DFT results

r²SCAN predicts that C14 Laves phase Au₂K has a B0 of 62 GPa.
r²SCAN gives orthorhombic Fe₂SiS₄ (Pnma) a B0 of 70 GPa.